{"formula": "hexagonal tantalum phosphide (TaP)", "sg": "No. 194", "xc": "r²SCAN", "remark": "doubtful", "λ": 0.411}
{"formula": "NbRuSi", "sg": "F-43m", "xc": "r²SCAN", "remark": "doubtful", "λ": 1.866, "electronic mean free path ℓ at 300 K [nm]": 0.890}
{"formula": "cubic InPd", "sg": "No. 221", "xc": "GGA-PBEsol", "λ": 0.551, "electronic mean free path ℓ at 300 K [nm]": 7.848}
{"formula": "cubic vanadium (V)", "sg": "No. 229", "case": "+1.5% uniaxial strain along [001]", "experimental value": "unstrained V (Im-3m): electron–phonon coupling constant = 0.6 (empirical, from tunnelling or Tc measurements)", "xc": "GGA-PBEsol", "remark": "doubtful", "λ": 1.588}
{"formula": "rock-salt scandium phosphide", "sg": "No. 225", "case": "at 4 GPa", "xc": "GGA-PBEsol", "λ": 0.115, "electronic mean free path ℓ at 300 K [nm]": 32.81}
{"formula": "Pt2Si", "sg": "I4/mmm", "case": "+2.25% uniaxial strain along [100], other dimensions held", "xc": "GGA-PBEsol", "λ": 0.283, "electronic mean free path ℓ at 300 K [nm]": 33.08}
{"formula": "hexagonal close-packed zinc", "case": "+3% biaxial strain in the (11-20) plane", "experimental value": "unstrained Zn (hcp, P63/mmc): electron–phonon coupling constant = 0.38", "xc": "GGA-PBEsol", "λ": 0.748, "electronic mean free path ℓ at 300 K [nm]": 9.936}
{"formula": "CrB-type nickel monoboride", "case": "-3.6% biaxial strain in the (100) plane", "xc": "GGA-PBEsol", "λ": 0.210, "electronic mean free path ℓ at 300 K [nm]": 13.18}
{"formula": "perovskite-type BRh3Y", "sg": "No. 221", "xc": "GGA-PBEsol", "λ": 0.249, "electronic mean free path ℓ at 300 K [nm]": 7.308}
{"formula": "NbZn2", "sg": "Fd-3m", "case": "on the lattice of ZrZn2", "xc": "r²SCAN", "λ": 0.425, "electronic mean free path ℓ at 300 K [nm]": 4.747}
{"formula": "cubic yttrium phosphide (YP)", "sg": "No. 225", "xc": "GGA-PBEsol", "λ": 0.105, "electronic mean free path ℓ at 300 K [nm]": 30.68}
{"formula": "CaF2-type cobalt disilicide", "case": "at 20 GPa", "xc": "GGA-PBEsol", "λ": 0.332, "electronic mean free path ℓ at 300 K [nm]": 13.40}